First-principles data

formula	space group	method	remark	result
orthorhombic Rb2LiNbSe4	Fddd	r²SCAN+rVV10	-	cell volume (64 atoms) 2019 Å³
orthorhombic Y3Ag2Zn9	Immm	r²SCAN+rVV10	-	cell volume 495.6 Å³; number of formula units Z 2
rhombohedral GeSnO3	R-3	HSE06	-	cell volume (hexagonal axes) 508.2 Å³; number of formula units Z 6
monoclinic AlGaO3	-	MACE-MPA-0 (machine-learned potential)	-	cell volume 207.9 Å³; number of atoms in the cell 20; volume per atom 10.39 Å³
orthorhombic MgPt5	Cmmm	HSE06	-	cell volume 180.8 Å³; number of formula units Z 2
CsCl-type IrAl	-	MACE-MPA-0 (a learned potential that was trained on PBE), at its own relaxed structure and not DFT's	-	cell volume (Z = 1) 27.26 Å³; volume per atom 13.63 Å³
Hf3Cu4SiGe	P-6	PET-MAD-S 1.6 (machine-learned potential)	-	cell volume 136.1 Å³; number of atoms in the cell 9
tetragonal SrHfSb2Te2	P4mm	PET-OMAD-S+D3(BJ) (machine-learned potential)	-	cell volume 156.9 Å³; number of formula units Z 1
monoclinic PbC2Si5	Cm	r²SCAN+SOC	-	cell volume 257.4 Å³; number of formula units Z 2; volume per atom 16.09 Å³
monoclinic Nb4S7Se	Cm	PBE+D3(BJ)	-	cell volume 457.2 Å³; number of formula units Z 2; volume per atom 19.05 Å³
rhombohedral LiBaP3O9	R3	r2SCAN	-	cell volume (hexagonal axes, Z = 3) 621.2 Å³
rhombohedral VNb3N4	R-3m	PET-MAD-S 1.6 (machine-learned potential)	-	cell volume (hexagonal axes, 24 atoms) 246.0 Å³
tetragonal PbSi2N4	I-42d	GFN1-xTB (tight binding)	-	cell volume (28 atoms) 351.0 Å³
tetragonal NiIr7	I4/mmm	SG4	-	cell volume (16 atoms) 218.9 Å³
CuSnAgIn	Pmm2	PBEsol	-	cell volume (Z = 2) 158.9 Å³
rhombohedral Cu3TeS3Cl	R3m	r²SCAN+rVV10	-	cell volume (hexagonal axes, 24 atoms) 471.6 Å³
cubic ordered In0.875Al0.125Sb	F-43m	r²SCAN+rVV10	-	cell volume 2170 Å³; number of atoms in the cell 64; volume per atom 33.91 Å³
cubic Y3SnN	Pm-3m	r2SCAN	-	cell volume 110.0 Å³; number of atoms in the cell 5
tetragonal CaAgCu	P4/nmm	r2SCAN	-	cell volume 128.0 Å³; number of formula units Z 2
monoclinic dilithium carbonate	C2/m	LDA	-	cell volume 196.0 Å³; number of atoms in the cell 24
tetragonal Nb2MoRu4Ir	P4/mmm	PBEsol	-	cell volume 117.0 Å³; number of atoms in the cell 8; volume per atom 14.63 Å³
monoclinic Y4MnTe7	Cm	r2SCAN	-	cell volume (24 atoms) 750.7 Å³
monoclinic Ag2HgSnS3Se	Cm	vdW-DF3-opt1	-	cell volume (16 atoms) 399.6 Å³
TaWVRu	F-43m	PBEsol	-	cell volume 236.8 Å³; number of formula units Z 4
tetragonal Hg5CrNi2O8	P4/mmm	r2SCAN	-	cell volume (Z = 1) 209.8 Å³; volume per atom 13.11 Å³
triclinic Ag2CdGeSeTe3	P1	r2SCAN	doubtful: a label or description may not fit the structure that was computed	cell volume 245.4 Å³; number of formula units Z 1
SnSiO4	C2221	optB88-vdW	doubtful: it relaxed to a cell whose proportions differ from the given one's by over 8%	cell volume 340.2 Å³; number of formula units Z 4
orthorhombic SrCaMgSbAs	Cmc21	r²SCAN+rVV10	-	cell volume (Z = 4) 586.2 Å³
C15 ZrCo2	Fd-3m	MS2	-	cell volume (24 atoms) 316.3 Å³
PbSnSb2	R3m	PBE+D3(BJ)	-	cell volume (hexagonal axes) 480.6 Å³; number of formula units Z 3
HfZrCrMo3	R3m	HSE06	-	cell volume (hexagonal axes) 308.1 Å³; number of formula units Z 3; volume per atom 17.12 Å³
tetragonal TaMo8	I4/mmm	r2SCAN	-	cell volume (18 atoms) 285.8 Å³